First-principles data

* MnPS3 in C2/m: r²SCAN+rVV10 computed least direct gap 1.95 eV; vs expt.: optical gap = 3.0 eV (monoclinic)